Simulation summary

According to r2SCAN+rVV10, YSe(100) deposited on AlGaAs$_{2}$(001) [zincblende (100)] (remark: this method failed a lab check: work of separation) has a work of separation of 1.23 J m⁻².

According to r2SCAN+rVV10, orthorhombic Li$_{2}$CdZnGa$_{6}$As$_{8}$ (Pmm2) has a bulk modulus of 69 GPa.

According to r2SCAN+rVV10, monoclinic Ag(O$_{2}$)F$_{2}$ (C2/m) has an energy above the convex hull of 58 meV atom⁻¹, a cohesive energy per atom of 2.90 eV atom⁻¹ and a density of 4.02 g/cm^3.

According to hybrid DFT (HSE06), monoclinic Zr$_{2}$TeSe$_{6}$ (C2/m) has a computed band gap of 1.17 eV.

At the DFT (r2SCAN) level, trigonal LaInTeO$_{6}$ (0001) (P-31c) (terminated by a half layer of La, with 3 O beneath, from the bulk band edges) shows a surface IP of 5.33 eV.

At the DFT (r2SCAN) level, cubic TiW (Fd-3m) shows a T$_{MFA}$ of 336 K, a Θ$_{CW}$ of 336 K and a magnon band width of 538 meV.

According to DFT (r2SCAN), Y3Fe (Pnma) has a number of electrons in occupied 4d states per Y atom of 2.1, an Y 4d-band center vs. E$_{F}$ (occupied states) of -1.19 eV, a number of electrons in occupied 3d states per Fe atom of 6.8 and a Fe 3d-band center vs. E$_{F}$ (occupied states) of -2.11 eV.

At the DFT (r2SCAN) level, orthorhombic Ca$_{3}$Ag$_{4}$Ge$_{4}$ (Immm) shows a bulk modulus of 68 GPa.